compound; symmetry; case; theory; remark; result
zinc monoselenide; -; -; r²SCAN; signs depend on the cell's orientation; electrooptic constant r41 -2.49 pm/V
(112̄0) NiS₂Te surface; R3̄m, no. 166; 6.8 Å thick; HSE; -; density of states N(E) averaged over approximately E_F ± 0.2 eV 0.428 states/eV per atom
Ga₄NbTi₂; I4/mmm, no. 139; -; r²SCAN; -; "EFG V_zz (Ti) -3.98 ×10²¹ V/m²; asymmetry parameter of the electric field gradient at Ti 0.00; absolute value of the nuclear quadrupole coupling constant of titanium 23.8 MHz; highest Ti NQR frequency 5.10 MHz; EFG V_zz (Nb) 7.97 ×10²¹ V/m²; asymmetry parameter of the electric field gradient at Nb 0.00"
Mg₂PRh₃; R3̄m, no. 166; -; r²SCAN; -; "average Bader volume of Mg 5.8 Å3; average Bader volume of Rh 21.0 Å3; average Bader volume of P 14.9 Å3"
MoSTe; R3m, no. 160; -; r²SCAN+rVV10 and r²SCAN; -; "Fröhlich coupling constant α for electrons 0.077; E_b (electron polaron) 1.9 meV; conduction-band polaron mass 0.64 m_0; hole polaron coupling constant (Froehlich alpha) 0.095; binding energy of the hole polaron 2.4 meV; polaron mass for holes 0.95 m_0"
BiO₆SbZn₂; R3, no. 146; T = 300 K; r²SCAN; -; "third-order force as a percentage of the second-order force for classical thermal displacements 16; 4ph percentage of the scattering rate of heat-carrying modes 16; wave-like tunneling share of κ_L in percent 24"
Ag₂AuF₆Ga; C2/m, no. 12; -; r²SCAN; -; "lattice parameter a 6.994 Å; cell length b 8.448 Å; cell length c 5.068 Å; volumetric mass density 7.082 g/cm^3; conventional-cell β 110.9 °"
Ni₃RhZr₄; Pmm2, no. 25; -; r²SCAN; -; "C11 186 GPa; C12 138 GPa; C13 112 GPa; C22 207 GPa; C23 136 GPa; C33 209 GPa"
Ba₂LaO₆Ta; R3̄, no. 148; ε_biax = +1.2% in the (101̄0) plane; r²SCAN; -; wavenumber of the lowest-lying optical phonon at the Brillouin zone centre (negative if imaginary) 59.80 cm⁻¹
Fe₃IrSi₄; R3, no. 146; -; r²SCAN; -; "DOS(E_F) (with SOC) 0.47 per eV per atom; atomization energy per atom with SOC 5.21 eV atom⁻¹"
ScAgSe2; C2/m; -; GGA-PBEsol; -; volume per atom 22.4 Å³ per atom
Mg₂Pt₃Sn₂; R3m, no. 160; -; r²SCAN; -; "ε_2^inter(0.5 eV) 80; ε_2^inter(0.75 eV) 43; ε_2^inter(1 eV) 28; ε_2^inter(1.25 eV) 20; ε_2^inter(1.5 eV) 19; ε_2^inter(2 eV) 13"
SrZrTaIr2; I-4m2; -; r²SCAN; -; DOS(E_F) (with SOC) 0.55 per eV per atom
AlMo4S8; F-43m; -; GW (G0W0@r²SCAN); -; "calculated E_g (direct) 0.86 eV; abs(E_VBM↑ − E_VBM↓) 0.00 eV; absolute energy difference between the majority- and minority-spin CBMs 1.11 eV; Z factor at the valence band edge 0.73; quasiparticle renormalization factor Z at the CBM 0.74"
Co₁₅Cu₂La₂; R3̄m, no. 166; -; r²SCAN; -; "La 5d partial density of states at the Fermi level per eV per La atom 0.44; La 4f partial density of states at the Fermi level per eV per La atom 0.081; Co 3d partial density of states at the Fermi level per eV per Co atom 0.71; Cu 3d partial density of states at the Fermi level per eV per Cu atom 0.077"
Sc8Rh2Al; Imm2; -; r²SCAN; -; calculated VBM–CBM gap 0.00 eV